First-principles data

At the DFT (r2SCAN) level, Pb2AlOsO6 (Fm-3m) shows a cell volume V of 471.6 Å³ and a number of atoms in the cell of 40.
At the r²SCAN0 level, K2LiScF6 (P4/mmm) shows a cell volume V of 134.7 Å³, a number of formula units Z of 1 and a volume per atom of 13.47 Å³.
According to DFT (r2SCAN), TiMo3C2N2 (P-3m1) has a cell volume V of 80.86 Å³ and a number of atoms in the cell of 8.
According to r²SCAN+rVV10, Sc3TiO (Pm-3m) has a cell volume V of 88.90 Å³ and a number of atoms in the cell of 5.
At the PET-OMAD-S (machine-learned potential) level, CsPbBrCl2 perovskite (P4/mmm) shows a cell volume V (Z = 1) of 185.5 Å³ and a volume per atom of 37.11 Å³.
According to DFT (LDA), InAlSb2 (P3m1) has a cell volume V (4 atoms) of 123.8 Å³.
According to MACE-MPA-0 (machine-learned potential), PdPt2NiSi2 (P3m1) has a cell volume V of 86.74 Å³ and a number of atoms in the cell of 6.
At the optB88-vdW level, SeS5 (C2) shows a cell volume V of 294.1 Å³, a number of atoms in the cell of 12 and a volume per atom of 24.51 Å³.